Simulation summary

According to r2SCAN+rVV10, AuNpI6 (No. 12) has an average Bader volume per Au atom of 23.7 Å3, an average Bader volume per Np atom of 21.1 Å3 and an average Bader volume per I atom of 45.5 Å3.
According to r²SCAN, La4YIrSb2 (No. 62) (non-spin-polarized) has an enthalpy of formation of -1.07 eV/atom.
At the r²SCAN level, MgSnF4 (No. 15) shows an energy separation between the two highest valence bands of 0.60 eV.
At the r2SCAN+rVV10 level, C28H14Cl2N4 (P-1) shows an E above hull of 317 meV/atom, a cohesive energy E_c of 5.55 eV/atom and a ρ of 1.57 g/cm³.
According to r²SCAN, Y3GeS6 (Cmc21) has an E above hull of 81 meV/atom, a cohesive energy E_c of 5.21 eV/atom and a ρ of 3.79 g/cm³.
According to PBEsol, Ti5CrSn2O (No. 8) has an average DOS within approximately ±0.2 eV of the Fermi level of 0.852 states/eV per atom.
At the r²SCAN level, Zr2PdPt (No. 38) shows a volume of 19.1 Å3/atom.
At the HSE06 level, FePt2Pd6 (No. 12) (shear strain of +3% between the [001] and [010] directions) shows an average DOS within approximately ±0.2 eV of the Fermi level of 0.479 states/eV per atom, a spin polarization near E_F of -49.26 % and a maximum site-projected spin moment of 3.827 Bohr magnetons.